According to PET-OMat-S+D3(BJ) (machine-learned potential), C20H10N2 [P-1] has a unit cell volume (Z = 2) of 622.8 Å³.
At the PBE+rVV10L level, CdHgBe2S4 [P3m1] shows a cell volume V of 158.0 Å³ and a number of formula units Z of 1.
At the HSE06 level, Ba2BiSbO6 [R-3] shows a unit-cell volume (hexagonal axes, 30 atoms) of 468.6 Å³ and a volume per atom of 15.62 Å³.
According to PET-OMAD-S (machine-learned potential), Mg2Pb3S3Se2 [R3m] has a unit-cell volume (hexagonal axes) of 701.9 Å³ and a number of atoms in the cell of 30.
At the HSE06 level, Al4BSb5 [R3m] shows a conventional cell volume (hexagonal axes) of 812.6 Å³, a number of formula units Z of 3 and a volume per atom of 27.09 Å³.
At the WC level, GaAlIn2PAs3 [Pmm2] shows a cell volume of 197.7 Å³ and a number of formula units Z of 1.
At the Stillinger-Weber (force field) level, Cd4S3Te [P3m1] shows a cell volume of 215.0 Å³, a number of formula units Z of 1 and a volume per atom of 26.88 Å³.
According to PBE+D3(BJ), Ca4PI5 [I4/mmm] has a unit cell volume of 771.1 Å³ and a number of formula units Z of 2.
At the HSE06 level, Pt2In3 [P-3m1] shows a unit cell volume of 100.4 Å³ and a number of atoms in the cell of 5.
According to r²SCAN+U, MnIr2O5 [Pmn21] has a conventional cell volume of 857.6 Å³, a number of formula units Z of 10 and a volume per atom of 10.72 Å³.
At the r2SCAN level, Ca3PtPd8 [R-3m] shows a unit cell volume (hexagonal axes, Z = 3) of 657.4 Å³.
At the r2SCAN level, Zr3CN [R-3] shows a cell volume (hexagonal axes) of 449.0 Å³, a number of formula units Z of 6 and a volume per atom of 14.97 Å³.